Calculated properties

Q: What does HSE06+SOC give for the AlAs0.3125P0.5Sb0.1875/In0.5Ga0.5P heterojunction (substrate: GaAs(001))?
A: The conduction band discontinuity ΔEc (positive if higher in the second layer) is 0.227 eV, the valence band discontinuity ΔEv (positive if higher in the first layer) is 0.106 eV, the theoretical band gap of the first layer is 1.608 eV and the theoretical band gap of the second layer is 1.940 eV.

Q: What does HSE06+SOC give for the GaSb/Al0.3125Ga0.6875Sb heterojunction (substrate: InAs(001))?
A: The conduction band discontinuity ΔEc (positive if higher in the second layer) is 0.249 eV, the valence band discontinuity ΔEv (positive if higher in the first layer) is 0.136 eV, the theoretical band gap of the first layer is 0.610 eV and the theoretical band gap of the second layer is 0.996 eV.

Task: estimate the HSE06+SOC result for CdSe/MgSe0.625Te0.375 on GaSb(001).
Answer: conduction band discontinuity ΔEc (positive if higher in the second layer) 1.365 eV, valence band discontinuity ΔEv (positive if higher in the first layer) 0.071 eV, theoretical band gap of the first layer 1.388 eV and theoretical band gap of the second layer 2.824 eV

Q: What does HSE06+SOC give for the Al0.4375Ga0.5625Sb/In0.9375Ga0.0625As heterojunction (substrate: GaSb(001))?
A: The conduction band discontinuity ΔEc (positive if higher in the second layer) is -1.260 eV, the valence band discontinuity ΔEv (positive if higher in the first layer) is 0.381 eV, the theoretical band gap of the first layer is 1.120 eV and the theoretical band gap of the second layer is 0.241 eV.

Q: What does a dielectric-dependent hybrid+SOC give for the PbTiO3/CaHfO3 heterojunction (substrate: GdScO3(001)) (remark: this method failed a lab check: barrier for electrons)?
A: The conduction band discontinuity ΔEc (positive if higher in the second layer) is 2.87 eV.

Task: estimate the a dielectric-dependent hybrid+SOC result for the BaSn0.5Ti0.5O3/PbZr0.75Sn0.25O3 heterojunction (substrate: BaSn0.5Ti0.5O3(001)) (remark: this method failed a lab check: barrier for electrons).
Answer: conduction band discontinuity ΔEc (positive if higher in the second layer) -0.371 eV

Task: estimate the a dielectric-dependent hybrid+SOC result for the β-Al0.75In0.25GaO3/β-Ga2O3 heterojunction (substrate: β-Ga2O3(001)).
Answer: conduction band discontinuity ΔEc (positive if higher in the second layer) -0.443 eV, theoretical band gap of the first layer 5.496 eV and theoretical band gap of the second layer 5.041 eV

Q: What does HSE06+SOC give for InP/In0.75Ga0.25As0.5P0.5 on AlP0.4375Sb0.5625(001)?
A: The conduction band discontinuity ΔEc (positive if higher in the second layer) is -0.177 eV, the valence band discontinuity ΔEv (positive if higher in the first layer) is -0.234 eV, the theoretical band gap of the first layer is 1.392 eV and the theoretical band gap of the second layer is 0.981 eV.

Task: estimate the HSE06+SOC result for the In0.9375Ga0.0625As/InAs0.625P0.375 heterojunction (substrate: In0.875Al0.125As(001)).
Answer: conduction band discontinuity ΔEc (positive if higher in the second layer) 0.177 eV, valence band discontinuity ΔEv (positive if higher in the first layer) 0.142 eV, theoretical band gap of the first layer 0.322 eV and theoretical band gap of the second layer 0.641 eV

Task: estimate the HSE06+SOC result for AlAs0.6875Sb0.3125/GaAs0.9375Sb0.0625 on In0.25Ga0.75As(001).
Answer: conduction band discontinuity ΔEc (positive if higher in the second layer) -0.369 eV, valence band discontinuity ΔEv (positive if higher in the first layer) -0.213 eV, theoretical band gap of the first layer 1.504 eV and theoretical band gap of the second layer 0.922 eV

Task: estimate the a dielectric-dependent hybrid+SOC result for the β-In0.25Ga1.75O3/β-AlGaO3 heterojunction (substrate: β-Al0.25Ga1.75O3(010)).
Answer: conduction band discontinuity ΔEc (positive if higher in the second layer) 1.35 eV, theoretical band gap of the first layer 4.88 eV and theoretical band gap of the second layer 6.19 eV

Task: estimate the HSE06+SOC result for the In0.125Al0.875Sb/In0.5625Al0.4375As heterojunction (substrate: GaSb(001)).
Answer: conduction band discontinuity ΔEc (positive if higher in the second layer) -0.863 eV, valence band discontinuity ΔEv (positive if higher in the first layer) 0.398 eV, theoretical band gap of the first layer 1.352 eV and theoretical band gap of the second layer 0.887 eV

Task: estimate the a dielectric-dependent hybrid+SOC result for the β-Al0.25Ga1.75O3/β-Al0.75In0.25GaO3 heterojunction (substrate: β-Ga2O3(001)).
Answer: conduction band discontinuity ΔEc (positive if higher in the second layer) 0.255 eV, theoretical band gap of the first layer 5.231 eV and theoretical band gap of the second layer 5.496 eV

Task: estimate the HSE06+SOC result for the GaAs0.6875Sb0.3125/In0.125Ga0.875As0.4375Sb0.5625 heterojunction (substrate: InP(001)).
Answer: conduction band discontinuity ΔEc (positive if higher in the second layer) 0.104 eV, valence band discontinuity ΔEv (positive if higher in the first layer) -0.163 eV, theoretical band gap of the first layer 0.628 eV and theoretical band gap of the second layer 0.568 eV

Q: What does HSE06+SOC give for the In0.6875Ga0.3125P/In0.375Ga0.625As0.0625P0.9375 heterojunction (substrate: AlAs0.9375Sb0.0625(001))?
A: The conduction band discontinuity ΔEc (positive if higher in the second layer) is 0.185 eV, the valence band discontinuity ΔEv (positive if higher in the first layer) is -0.056 eV, the theoretical band gap of the first layer is 1.653 eV and the theoretical band gap of the second layer is 1.781 eV.

Q: What does HSE06+SOC give for the Hg0.125Mg0.875Se/CdS0.9375Se0.0625 heterojunction (substrate: InP(001))?
A: The conduction band discontinuity ΔEc (positive if higher in the second layer) is -0.630 eV, the valence band discontinuity ΔEv (positive if higher in the first layer) is 0.032 eV, the theoretical band gap of the first layer is 2.630 eV and the theoretical band gap of the second layer is 2.033 eV.

Task: estimate the HSE06+SOC result for the In0.375Ga0.625As0.4375Sb0.5625/In0.125Al0.75Ga0.125As0.1875Sb0.8125 heterojunction (substrate: InAs(001)).
Answer: conduction band discontinuity ΔEc (positive if higher in the second layer) 0.923 eV, valence band discontinuity ΔEv (positive if higher in the first layer) 0.181 eV, theoretical band gap of the first layer 0.323 eV and theoretical band gap of the second layer 1.43 eV

Task: estimate the HSE06+SOC result for the Cd0.625Mg0.375S0.5Se0.5/MgS0.125Se0.625Te0.25 heterojunction (substrate: ZnTe(001)).
Answer: conduction band discontinuity ΔEc (positive if higher in the second layer) 0.856 eV, valence band discontinuity ΔEv (positive if higher in the first layer) -0.205 eV, theoretical band gap of the first layer 2.253 eV and theoretical band gap of the second layer 2.904 eV

Q: What does HSE06+SOC give for Ge/Cd0.1875Mg0.8125S on Ge(110) (remark: this method failed a lab check: barrier for electrons)?
A: The conduction band discontinuity ΔEc (positive if higher in the second layer) is 0.309 eV.

Task: estimate the HSE06+SOC result for the AlAs0.6875Sb0.3125/GaAs0.5Sb0.5 heterojunction (substrate: InP(001)).
Answer: conduction band discontinuity ΔEc (positive if higher in the second layer) -0.266 eV, valence band discontinuity ΔEv (positive if higher in the first layer) -0.516 eV, theoretical band gap of the first layer 1.523 eV and theoretical band gap of the second layer 0.741 eV

Q: What does HSE06+SOC give for the CdSe/Hg0.1875Cd0.8125Se heterojunction (substrate: CdSe(001))?
A: The conduction band discontinuity ΔEc (positive if higher in the second layer) is -0.226 eV, the valence band discontinuity ΔEv (positive if higher in the first layer) is -0.125 eV, the theoretical band gap of the first layer is 1.39 eV and the theoretical band gap of the second layer is 1.04 eV.

Task: estimate the HSE06+SOC result for the Hg0.625Cd0.375Se0.125Te0.875/Hg0.1875Cd0.8125Se0.1875Te0.8125 heterojunction (substrate: CdTe(110)).
Answer: conduction band discontinuity ΔEc (positive if higher in the second layer) 0.460 eV, valence band discontinuity ΔEv (positive if higher in the first layer) 0.209 eV, theoretical band gap of the first layer 0.111 eV and theoretical band gap of the second layer 0.780 eV

Q: What does HSE06+SOC give for the MgS/ZnSe heterojunction (substrate: ZnSe(001))?
A: The conduction band discontinuity ΔEc (positive if higher in the second layer) is -0.574 eV, the valence band discontinuity ΔEv (positive if higher in the first layer) is -1.641 eV, the theoretical band gap of the first layer is 4.539 eV and the theoretical band gap of the second layer is 2.323 eV.

Q: What does HSE06+SOC give for the InAs/Al0.0625Ga0.9375As0.0625Sb0.9375 heterojunction (substrate: GaSb(001))?
A: The conduction band discontinuity ΔEc (positive if higher in the second layer) is 0.819 eV, the valence band discontinuity ΔEv (positive if higher in the first layer) is -0.519 eV, the theoretical band gap of the first layer is 0.263 eV and the theoretical band gap of the second layer is 0.563 eV.